First-principles data

Task: estimate the PBEsol+DMFT result for CaRhAl5 in P4/mmm.
Answer: highest long-lived on-site d-electron moment in the paramagnetic (PM) phase 0.000 μ_B, largest instantaneous d-shell moment m_inst 1.095 μ_B and quasiparticle mass enhancement 1.010

Q: What does PBEsol+DMFT give for VAg in P4/nmm (at 16 GPa)?
A: The highest long-lived on-site d-electron moment in the paramagnetic (PM) phase is 0.449 μ_B, the largest instantaneous d-shell moment m_inst is 1.966 μ_B and the quasiparticle mass enhancement is 1.412.

Q: What does PBEsol+DMFT give for Hf2TiCrN4 in P2/m?
A: The highest long-lived on-site d-electron moment in the paramagnetic (PM) phase is 1.520 μ_B, the largest instantaneous d-shell moment m_inst is 2.234 μ_B and the quasiparticle mass enhancement is 2.969.

Q: What does PBEsol+DMFT give for ruthenium dioxide (RuO2) in C2/m (+0.5% biaxial strain in the (001) plane)?
A: The highest long-lived on-site d-electron moment in the paramagnetic (PM) phase is 0.723 μ_B, the largest instantaneous d-shell moment m_inst is 1.746 μ_B and the quasiparticle mass enhancement is 1.670.

Task: estimate the PBEsol+DMFT result for KRbRuO2Cl4 in I-4m2.
Answer: highest long-lived on-site d-electron moment in the paramagnetic (PM) phase 0.189 μ_B and largest instantaneous d-shell moment m_inst 1.544 μ_B

Q: What does PBEsol+DMFT give for ScCo2Ga2 in I4/mmm?
A: The highest long-lived on-site d-electron moment in the paramagnetic (PM) phase is 0.151 μ_B, the largest instantaneous d-shell moment m_inst is 1.426 μ_B and the quasiparticle mass enhancement is 1.298.

Q: What does PBEsol+DMFT give for MgMn2O3 in C2/m?
A: The highest long-lived on-site d-electron moment in the paramagnetic (PM) phase is 4.832 μ_B and the largest instantaneous d-shell moment m_inst is 4.848 μ_B.

Task: estimate the PBEsol+DMFT result for RhSn in P213 (at 3 GPa).
Answer: highest long-lived on-site d-electron moment in the paramagnetic (PM) phase 0.038 μ_B, largest instantaneous d-shell moment m_inst 1.139 μ_B and quasiparticle mass enhancement 1.093